Calculated properties

- Cu2ZnSnS4 (space group I-42m): HSE06 HSE06 minimum same-k energy spacing from the lowest conduction band to the next near the conduction band minimum (up to 5 eV) 1.65 eV